Calculated properties

Q: What does r2SCAN+U give for Ni4O5 (space group R-3m)?
A: The unit cell volume (hexagonal axes) is 249.8 Å³, the number of formula units Z is 3 and the volume per atom is 9.250 Å³.

Q: What does DFT-PBE give for HoNi2Ge (space group Pnma)?
A: The unit-cell volume is 252.2 Å³ and the number of formula units Z is 4.

Q: What does DFT-PBEsol give for MgHgSe2 (space group R3m)?
A: The cell volume (hexagonal axes, 12 atoms) is 338.1 Å³.

Task: estimate the DFT-r2SCAN result for OsSi2P4 (space group P1).
Answer: unit-cell volume (7 atoms) 113.5 Å³ and volume per atom 16.21 Å³

Task: estimate the DFT-r2SCAN result for Co9Si4Y (space group I4/mcm).
Answer: unit cell volume 674.8 Å³, number of formula units Z 4 and volume per atom 12.05 Å³

Q: What does r2SCAN+rVV10 give for Nb2O12Pt3Rb2 (space group C2/m)?
A: The unit cell volume (38 atoms) is 632.7 Å³.

Q: What does DFT-HSE06 give for Ag2Au4CdLi2 (space group C2/m)?
A: The volume of the conventional unit cell (18 atoms) is 309.0 Å³ and the volume per atom is 17.17 Å³.

Task: estimate the DFT-PBEsol result for Li3NpS4 (space group Fmmm).
Answer: volume of the conventional unit cell (Z = 8) 1142 Å³ and volume per atom 17.84 Å³

Task: estimate the DFT-r2SCAN result for TiO(SO4) (titanium(IV) oxysulfate) (space group Pnma).
Answer: cell volume 340.2 Å³ and number of atoms in the cell 28

Q: What does r2SCAN+rVV10 give for 2Ha-tantalum diselenide?
A: The unit cell volume (Z = 2) is 133.4 Å³.

Task: estimate the DFT-PBE result for Hg2SO4 (mercurous sulphate) (space group P2/c).
Answer: cell volume (Z = 2) 259.1 Å³

Q: What does DFT-r2SCAN give for La3Ni2Zn (space group P21/c)?
A: The unit cell volume is 553.7 Å³ and the number of atoms in the cell is 24.

Task: estimate the DFT-PBEsol result for 1T-NiTe2 (space group P-3m1).
Answer: cell volume 65.33 Å³ and number of formula units Z 1

Task: estimate the DFT-r2SCAN result for As7Rh12Sr2 (space group P-6).
Answer: conventional cell volume (21 atoms) 337.9 Å³

Q: What does PET-MAD-S 1.6 (machine-learned potential) give for AlGaNP (space group R3m)?
A: The volume of the unit cell (hexagonal axes) is 185.9 Å³ and the number of atoms in the cell is 12.

Task: estimate the r2SCAN+rVV10 result for As2Se7Si (space group P21/c).
Answer: conventional cell volume (40 atoms) 1096 Å³